DFT results

Calculations on PtCo3Ti2Si2 in Pm with DFT (PBEsol) yield a unit cell volume of 100.7 Å³ and a number of formula units Z of 1.

With DFT (PBEsol), we obtain for HfGe in Immm a unit cell volume (8 atoms) of 149.6 Å³.

With DFT (PBEsol), we obtain for Rb2S3 in Cmc21 a unit cell volume of 584.2 Å³ and a number of formula units Z of 4.

With SCAN+rVV10, we obtain for Li2AcGaSe3S in Cm a unit cell volume (16 atoms) of 366.8 Å³.

Calculations on TaBF8 in P2_1 with r2SCAN+rVV10 yield a unit cell volume (20 atoms) of 283.0 Å³ and a volume per atom of 14.15 Å³.

Calculations on Sr6La2Al5Ta3O24 in R-3m with hybrid DFT (HSE06) yield a unit cell volume (hexagonal axes, 120 atoms) of 1385 Å³.

Calculations on Mg2Ag2Ga2SeS5 in P1 with PET-OMat-S (machine-learned potential) yield a unit cell volume of 277.5 Å³ and a number of formula units Z of 1.

Calculations on TiTaSb in I4/mmm with DFT (r2SCAN) yield a unit cell volume (12 atoms) of 234.5 Å³.

Calculations on Pt3CuAg2 in P-3m1 with DFT (r2SCAN) yield a unit cell volume of 182.6 Å³ and a number of atoms in the cell of 12.

With SCAN, we obtain for B1 YN a unit cell volume (8 atoms) of 117.0 Å³.

With r2SCAN+rVV10, we obtain for KMnBr3 in Pnma a unit cell volume of 556.6 Å³ and a number of atoms in the cell of 20.

With hybrid DFT (HSE06), we obtain for TiIrRhPt in Pmmm a unit cell volume (Z = 1) of 56.63 Å³ and a volume per atom of 14.16 Å³.

With DFT (r2SCAN), we obtain for Ti4WIn3 in P4/mmm a unit cell volume (Z = 1) of 146.6 Å³ and a volume per atom of 18.32 Å³.

Calculations on CoFe in P2_1/m with MEAM (force field) yield a unit cell volume of 45.78 Å³, a number of atoms in the cell of 4 and a volume per atom of 11.45 Å³.

Calculations on Ag2MnGeSe4 in I-42m with DFT (PBEsol) yield a unit cell volume of 392.5 Å³ and a number of formula units Z of 2.

Calculations on ThNiAl in P-62m with DFT (PBEsol) yield a unit cell volume of 169.1 Å³, a number of formula units Z of 3 and a volume per atom of 18.79 Å³.

Calculations on rutile TiO2 in P42/mnm with r2SCAN+U yield a unit cell volume (Z = 2) of 62.70 Å³.

Calculations on CoNi2Ge4 in R-3m with DFT (r2SCAN) yield a unit cell volume (hexagonal axes, 21 atoms) of 299.0 Å³.

With PET-OMat-S (machine-learned potential), we obtain for Y2MnFeO6 in P-6m2 (remark: not the ground state) a unit cell volume (Z = 1) of 129.1 Å³ and a volume per atom of 12.91 Å³.

With DFT (r2SCAN), we obtain for BaSO4 in R3m a unit cell volume (hexagonal axes, 18 atoms) of 272.9 Å³.

With PET-OMAD-S (machine-learned potential), we obtain for CuAl4Si in R-3m a unit cell volume (hexagonal axes, Z = 3) of 298.7 Å³.

With MACE-MPA-0 (machine-learned potential), we obtain for Ti2CO in P4/mmm a unit cell volume of 39.72 Å³, a number of atoms in the cell of 4 and a volume per atom of 9.930 Å³.

With DFT (r2SCAN), we obtain for Mg2TlAl in F-43m a unit cell volume of 357.3 Å³ and a number of atoms in the cell of 16.

Calculations on WMo in Imma with DFT (PBEsol) yield a unit cell volume of 124.0 Å³ and a number of formula units Z of 4.